Computed values

monoclinic lanthanum oxyorthosilicate (100) covered by rhombohedral RbTbSe2(10-14); r²SCAN+rVV10; work of separation 0.71 J/m^2; minimum atom–atom distance between film and substrate 2.17 Å; interfacial dipole 0.82 eV
orthorhombic CsCuO(110) covered by rhombohedral MgAl2Se4(0001); r²SCAN+rVV10; work of separation 0.200 J/m^2; minimum atom–atom distance between film and substrate 3.63 Å; interfacial dipole 1.75 eV
Fm-3m BaF2(110) on Pa-3 SrN2O6(110); r²SCAN+rVV10; work of separation 0.526 J/m^2; minimum atom–atom distance between film and substrate 2.35 Å; interfacial dipole -1.42 eV
orthorhombic potassium peroxide (110) covered by orthorhombic bismuth indate (100); r²SCAN+rVV10; work of separation 0.765 J/m^2; minimum atom–atom distance between film and substrate 2.13 Å; interfacial dipole 2.38 eV
cubic NiMnSb(110) covered by cubic silver(110); r²SCAN+rVV10; work of separation 2.09 J/m^2; minimum atom–atom distance between film and substrate 2.57 Å; work function of Ag minus that of NiMnSb -0.322 eV
rhombohedral antimony telluride (0001) covered by orthorhombic silver thioarsenate (010); r²SCAN+rVV10; work of separation 0.30 J/m^2; minimum atom–atom distance between film and substrate 3.38 Å; interfacial dipole 0.35 eV
orthorhombic calcium orthogermanate (100) covered by cubic palladium(100), fit 2; r²SCAN+rVV10 (remark: this method failed a lab check: work of separation); work of separation 0.963 J/m^2
cubic potassium bromide (100) covered by cubic lanthanum bismuthide (100); r²SCAN+rVV10 (remark: this method failed a lab check: work of separation); work of separation 0.595 J/m^2
Fm-3m NaCl(100) on P63/mmc GaSe(0001); r²SCAN+rVV10; work of separation 0.186 J/m^2; minimum atom–atom distance between film and substrate 3.49 Å; interfacial dipole -0.0519 eV
orthorhombic niobium monoboride (010) covered by tetragonal indium(001); r²SCAN+rVV10; work of separation 3.49 J/m^2; minimum atom–atom distance between film and substrate 2.83 Å; work function of In minus that of NbB -0.20 eV
rhombohedral antimony telluride (0001) covered by tetragonal terbium arsenate (100); r²SCAN+rVV10; work of separation 0.318 J/m^2; minimum atom–atom distance between film and substrate 3.11 Å; interfacial dipole 0.200 eV
hexagonal molybdenum disulfide (0001) covered by silica(101) [P4_12_12]; r²SCAN+rVV10; work of separation 0.10 J/m^2; minimum atom–atom distance between film and substrate 1.60 Å; interfacial dipole 0.62 eV